compound; symmetry; method; result
Sc3Au11; Immm, No. 71; r²SCAN; "unscreened plasma energy of the conduction electrons 4.09 eV; lowest principal unscreened plasma frequency 3.84 eV; lowest-energy plasmon 10.27 eV; plasmonic FOM (−Re ε/Im ε) at 633 nm 0.43; solar absorptance at zero transmittance 37 %; T_vis of a 10 nm film 35 %"
PrCoGe3; I4mm, No. 107; r²SCAN; "unscreened plasma energy of the conduction electrons 3.54 eV; lowest principal unscreened plasma frequency 3.45 eV; lowest-energy plasmon 16.03 eV; solar absorptance at zero transmittance 42 %; T_vis of a 10 nm film 17 %; width of the photon-energy range with hyperbolic dispersion 0.00 eV"
La12MgNi6; Im-3, No. 204; r²SCAN; "unscreened plasma energy of the conduction electrons 2.23 eV; lowest-energy plasmon 10.59 eV; plasmonic FOM (−Re ε/Im ε) at 633 nm 0.39; solar absorptance at zero transmittance 37 %; T_vis of a 10 nm film 27 %; mean imaginary dielectric constant ε₂ due to interband transitions at wavelengths of 800 to 2500 nm 50"
CaAu11Si; C2/m, No. 12; r²SCAN; "unscreened plasma energy of the conduction electrons 4.96 eV; lowest principal unscreened plasma frequency 4.73 eV; plasmonic FOM (−Re ε/Im ε) at 633 nm 0.93; solar absorptance at zero transmittance 30 %; T_vis of a 10 nm film 35 %; width of the photon-energy range with hyperbolic dispersion 0.00 eV"
VRhGa; P63/mmc, No. 194; r²SCAN; "unscreened plasma energy of the conduction electrons 3.44 eV; lowest principal unscreened plasma frequency 1.79 eV; lowest-energy plasmon 14.52 eV; plasmonic FOM (−Re ε/Im ε) at 633 nm 0.10; solar absorptance at zero transmittance 39 %; T_vis of a 10 nm film 17 %"
Ba6Au5Ge; Cmmm; r²SCAN; "unscreened plasma energy of the conduction electrons 2.59 eV; lowest principal unscreened plasma frequency 2.19 eV; lowest-energy plasmon 8.88 eV; plasmonic FOM (−Re ε/Im ε) at 633 nm 0.65; solar absorptance at zero transmittance 46 %; T_vis of a 10 nm film 58 %"
Mg3RhIn3Ge2; P-62m; r²SCAN; "unscreened plasma energy of the conduction electrons 4.95 eV; lowest principal unscreened plasma frequency 4.10 eV; lowest-energy plasmon 13.67 eV; plasmonic FOM (−Re ε/Im ε) at 633 nm 0.02; solar absorptance at zero transmittance 40 %; T_vis of a 10 nm film 16 %"
Zr2Ru5AlB2; P4/mbm, No. 127; r²SCAN; "unscreened plasma energy of the conduction electrons 3.54 eV; lowest principal unscreened plasma frequency 2.62 eV; lowest-energy plasmon 22.19 eV; solar absorptance at zero transmittance 48 %; T_vis of a 10 nm film 24 %; width of the photon-energy range with hyperbolic dispersion 0.00 eV"
Nb4CN; C2/m, No. 12; r²SCAN; "unscreened plasma energy of the conduction electrons 4.97 eV; lowest principal unscreened plasma frequency 4.75 eV; lowest-energy plasmon 19.43 eV; solar absorptance at zero transmittance 43 %; T_vis of a 10 nm film 20 %; width of the photon-energy range with hyperbolic dispersion 0.00 eV"
SbAs2P; P4mm, No. 99; r²SCAN; "unscreened plasma energy of the conduction electrons 2.86 eV; lowest principal unscreened plasma frequency 1.01 eV; lowest-energy plasmon 18.14 eV; plasmonic FOM (−Re ε/Im ε) at 633 nm 0.58; solar absorptance at zero transmittance 24 %; T_vis of a 10 nm film 14 %"
ordered Zr0.5Ti0.5Sb0.5P0.5; P-3m1, No. 164; r²SCAN; "unscreened plasma energy of the conduction electrons 2.36 eV; lowest principal unscreened plasma frequency 2.11 eV; lowest-energy plasmon 18.20 eV; solar absorptance at zero transmittance 47 %; T_vis of a 10 nm film 27 %; width of the photon-energy range with hyperbolic dispersion 0.00 eV"
Ag3Mg4F12; Im-3, No. 204; r²SCAN; "unscreened plasma energy of the conduction electrons 0.22 eV; interband threshold energy Eib 2.89 eV; solar absorptance at zero transmittance 94 %; T_vis of a 10 nm film 99 %; mean imaginary dielectric constant ε₂ due to interband transitions at wavelengths of 800 to 2500 nm 0.19"